[DFT-r2SCAN] LaRh2Sb2 (P4/nmm): unit cell volume = 218.0 Å³, number of formula units Z = 2
[DFT-PBEsol] Mo3TlTe3 (P63/m): unit cell volume (Z = 2) = 350.5 Å³
[r2SCAN+rVV10] W2MoTe2Se4 (P3m1): unit cell volume = 206.0 Å³, number of atoms in the cell = 9
[r2SCAN+rVV10] C10H6B2N4F4 (C2/m): unit cell volume = 526.8 Å³, number of formula units Z = 2